At the DFT (r2SCAN) level, RuBr₂Cl₆ in P1̄ shows a unit cell volume (9 atoms) of 270.5 Å³ and a volume per atom of 30.06 Å³.
According to MACE-MPA-0 (machine-learned potential), InSbSTe₂ in Pm has a volume of the conventional unit cell (Z = 2) of 315.0 Å³.
At the r²SCAN+D3(BJ)-ATM level, Li2RuBr6 in P-31m shows a unit cell volume (9 atoms) of 226.7 Å³.
At the DFT (r2SCAN) level, TaW₂ in P3̄c1 shows a unit cell volume (24 atoms) of 403.7 Å³.
According to DFT-PBEsol, MgY2O4 in Cmcm has a cell volume (28 atoms) of 364.1 Å³.
According to GFN1-xTB (tight binding), GaAl2P3 in P3m1 has a unit cell volume of 130.6 Å³ and a number of atoms in the cell of 6.
At the MACE-MPA-0 (machine-learned potential) level, lead titanate in Amm2 shows a cell volume V (Z = 2) of 131.1 Å³ and a volume per atom of 13.11 Å³.
At the DFT (r2SCAN) level, CsTa₁₈Nb₄S₄ in P4/mmm shows a conventional cell volume of 529.7 Å³ and a number of formula units Z of 1.
According to DFT (r2SCAN), Rb₃Cl₂F₃ in P4/mmm has a conventional cell volume (Z = 1) of 195.1 Å³.
According to r²SCAN+rVV10, CoTiTe in F4̄3m has a conventional cell volume of 201.4 Å³, a number of atoms in the cell of 12 and a volume per atom of 16.78 Å³.
At the DFT-PBEsol level, PbHgSeTe in R3m shows a unit-cell volume (hexagonal axes) of 445.4 Å³ and a number of formula units Z of 3.
According to DFT-PBEsol, Ag4Cu5 in I4/mmm has a volume of the unit cell of 247.2 Å³, a number of formula units Z of 2 and a volume per atom of 13.73 Å³.
At the WC level, Pb4SnSeTe4 in I4/mmm shows a cell volume of 650.1 Å³ and a number of atoms in the cell of 20.
At the DFT (r2SCAN) level, Pt₂Te in P6₃/mmc shows a unit-cell volume (Z = 2) of 117.3 Å³ and a volume per atom of 19.55 Å³.
At the DFT-PBE level, Zn₂SnGeO₆ in R3 shows a unit-cell volume (hexagonal axes) of 330.6 Å³, a number of formula units Z of 3 and a volume per atom of 11.02 Å³.
At the DFT-PBEsol level, tantalum in Im3̄m shows a cell volume (2 atoms) of 35.43 Å³.